Calculated properties

BeAl2Te4 (I-4) was studied in r²SCAN, where its cell volume (14 atoms) equals 408.7 Å³.
La3CuSiSe7 (P63) was studied in r²SCAN, where its unit cell volume (24 atoms) equals 616.6 Å³.
Within LDA, CoAgSb2 (P-3m1) is found to have a conventional cell volume (Z = 1) of 75.87 Å³.
Within PBEsol, AgSn2Sb (R-3m) is found to have a unit cell volume (hexagonal axes) of 304.1 Å³ and a number of formula units Z of 3.
magnesium ditelluride (P21/c) was studied in r²SCAN, where its volume of the conventional unit cell (18 atoms) equals 538.6 Å³.
Within LDA, Ga2TeSe (P3m1) is found to have a unit cell volume of 208.6 Å³ and a number of atoms in the cell of 8.
Within r²SCAN, In2Sn3Si2 (Pm) is found to have a cell volume of 2006 Å³, a number of formula units Z of 10 and a volume per atom of 28.66 Å³.
BaCaH4 (Pmn21) was studied in PBE+D3(BJ), where its unit cell volume (12 atoms) equals 179.3 Å³.
CaCuO2 (Cmmm) was studied in PBEsol, where its unit cell volume equals 189.6 Å³ and its number of formula units Z equals 4.
Within rVV10, rhombohedral chromium tribromide is found to have a unit-cell volume (hexagonal axes) of 642.2 Å³, a number of atoms in the cell of 24 and a volume per atom of 26.76 Å³.
Within HSE06, Ti4Si3O (Cmmm) is found to have a unit cell volume (Z = 2) of 234.5 Å³ and a volume per atom of 14.66 Å³.
Sr2PaN3 (C2/m) was studied in r²SCAN, where its volume of the unit cell (Z = 4) equals 416.4 Å³ and its volume per atom equals 17.35 Å³.
Within r²SCAN, indium monosulfide (Pnnm) is found to have a unit cell volume of 199.0 Å³, a number of formula units Z of 4 and a volume per atom of 24.87 Å³.
InGaN2 (C2/m) was studied in PET-OMat-S (machine-learned potential), where its cell volume equals 91.33 Å³ and its number of formula units Z equals 2.
Ti3V3Pt2 (R32) was studied in r2SCAN-L, where its cell volume V (hexagonal axes, Z = 3) equals 355.7 Å³.
UPt2B (P6222) was studied in r²SCAN, where its unit cell volume (Z = 3) equals 204.0 Å³.
Within r²SCAN, half-Heusler ZrPdGe (F-43m) is found to have a unit cell volume of 230.6 Å³, a number of formula units Z of 4 and a volume per atom of 19.22 Å³.
Ba2SrCaSe4 (P2/m) was studied in r²SCAN, where its unit cell volume equals 259.8 Å³ and its number of atoms in the cell equals 8.
Within r²SCAN, rock-salt SrSe (Fm-3m) is found to have a unit cell volume of 247.4 Å³ and a number of atoms in the cell of 8.
Within r²SCAN, Lu2N (I41/amd) is found to have a unit cell volume of 223.4 Å³, a number of atoms in the cell of 12 and a volume per atom of 18.62 Å³.
BaPbTe2 (R-3m) was studied in PBEsol, where its volume of the conventional unit cell (hexagonal axes) equals 451.3 Å³ and its number of formula units Z equals 3.
Within PBEsol, Lu2CoIn3 (P63/mmc) is found to have a cell volume of 247.4 Å³ and a number of formula units Z of 2.
Ag2Cd2GaAsTe6 (Cm) was studied in r²SCAN, where its unit-cell volume (24 atoms) equals 776.2 Å³.
Sc2V2O7 (Fd-3m) was studied in r2SCAN+U, where its volume of the conventional unit cell (88 atoms) equals 910.8 Å³.